A native yttrium interstitial (Yᵢ) in YAG (Y₃Al₅O₁₂) was studied in r2SCAN with HSE06 band edges, where its no. of unpaired e⁻ (charge +3) equals 0.00, its no. of unpaired e⁻ (charge +2) equals 1, its no. of unpaired e⁻ (charge +1) equals 0.00 and its no. of unpaired e⁻ (charge 0) equals 1. An aluminum dopant on a magnesium site (Al(Mg)) in perovskite KMgF₃ was studied in r2SCAN with HSE06 band edges (remark: further charges may be stable), where its no. of unpaired e⁻ (charge +1) equals 0.00 and its no. of unpaired e⁻ (charge 0) equals 1. A sulfur dopant on a fluorine site (S(F)) in CH₁₀AlFN₂O₆P₂ [#63] was studied in r2SCAN+rVV10 with HSE06 band edges, where its no. of unpaired e⁻ (charge +3) equals 0.00, its no. of unpaired e⁻ (charge +2) equals 1, its no. of unpaired e⁻ (charge +1) equals 0.00, its no. of unpaired e⁻ (charge 0) equals 1 and its no. of unpaired e⁻ (charge -1) equals 0.00. Antisite zinc on the silicon sublattice (Zn(Si)) in stannite Cu₂ZnSiS₄ [#121] was studied in r2SCAN with HSE06 band edges (remark: further charges may be stable), where its no. of unpaired e⁻ (charge 0) equals 2, its no. of unpaired e⁻ (charge -1) equals 1 and its no. of unpaired e⁻ (charge -2) equals 0.00. An indium dopant on a zinc site (In(Zn)) in Al1 N1 O2 Zn2 [#36] was studied in r2SCAN with HSE06 band edges (remark: further charges may be stable), where its no. of unpaired e⁻ (charge +1) equals 0.00 and its no. of unpaired e⁻ (charge 0) equals 1. Within r2SCAN+rVV10 with HSE06 band edges, a native magnesium interstitial (Mgᵢ) in zincblende MgTe (remark: further charges may be stable) is found to have a no. of unpaired e⁻ (charge +2) of 0.00, a no. of unpaired e⁻ (charge +1) of 1 and a no. of unpaired e⁻ (charge 0) of 0.00. Within r2SCAN with HSE06 band edges, a native sodium interstitial (Naᵢ) in Na2 O2 Pd1 [#71] (remark: further charges may be stable) is found to have a no. of unpaired e⁻ (charge +1) of 0.00 and a no. of unpaired e⁻ (charge 0) of 1. A beryllium vacancy (V(Be)) in Be1 P2 [#15] (site 8f at 0.08 0.19 0.08) was studied in r2SCAN with HSE06 band edges (remark: further charges may be stable), where its no. of unpaired e⁻ (charge 0) equals 0.00, its no. of unpaired e⁻ (charge -1) equals 1 and its no. of unpaired e⁻ (charge -2) equals 0.00. Within r2SCAN with HSE06 band edges, a nitrogen dopant on an oxygen site (N(O)) in B1 Ba1 F2 Ga1 O3 [#176] (remark: further charges may be stable) is found to have a no. of unpaired e⁻ (charge +3) of 0.00, a no. of unpaired e⁻ (charge +2) of 1, a no. of unpaired e⁻ (charge 0) of 1 and a no. of unpaired e⁻ (charge -1) of 0.00. Within r2SCAN+rVV10 with HSE06 band edges, an arsenic dopant on a selenium site (As(Se)) in Se2 Sr1 Te1 [#6] (site 2c at -0.01 0.25 0.65) is found to have a no. of unpaired e⁻ (charge 0) of 1 and a no. of unpaired e⁻ (charge -1) of 0.00. As vacancy in CaAs2O6 [P-31m] was studied in r2SCAN with HSE06 band edges, where its no. of unpaired e⁻ (charge 0) equals 1, its no. of unpaired e⁻ (charge -1) equals 0.00, its no. of unpaired e⁻ (charge -2) equals 1, its no. of unpaired e⁻ (charge -3) equals 0.00 and its no. of unpaired e⁻ (charge -4) equals 1. Within r2SCAN with HSE06 band edges, a germanium vacancy (V(Ge)) in ilmenite-type MgGeO₃ [#148] is found to have a no. of unpaired e⁻ (charge -3) of 1 and a no. of unpaired e⁻ (charge -4) of 0.00.